First-principles data

BaSb2O6 (P-31m)
functional: r2SCAN meta-GGA
rms displacement at 298 K (Ba, c): 0.079 Å
rms displacement at 298 K (Ba, perpendicular to c): 0.102 Å
rms displacement at 298 K (Sb, c): 0.081 Å
rms displacement at 298 K (Sb, perpendicular to c): 0.062 Å
rms displacement at 298 K (O, c): 0.097 Å
rms displacement at 298 K (O, perpendicular to c): 0.089 Å

amorphous Sb12Te49Se39
functional: r2SCAN+rVV10
remark: a learned potential made the glass; its conductivities tend to be high
Cahill-Pohl minimum thermal conductivity at 300 K: 0.23 W/(m K)
Cahill-Pohl minimum thermal conductivity at high temperature: 0.24 W/(m K)
longitudinal speed of sound: 2.13 km/s
transverse speed of sound: 1.14 km/s

Tl2Cu2USe4 (C2/m)
functional: r2SCAN+rVV10
effective density of valence states at 300 K: 6.4e+19 per cm³
distance to the next valence band of its spin: 0.36 eV
distance to the valence top of the other spin: 0.43 eV

YCrO4F (C2/m)
functional: r2SCAN meta-GGA
vibrational free energy (50 K): 70 meV/atom
vibrational free energy (100 K): 68 meV/atom
vibrational free energy (200 K): 57 meV/atom
vibrational free energy (298 K): 39 meV/atom
vibrational free energy (600 K): -54 meV/atom
vibrational free energy (1000 K): -231 meV/atom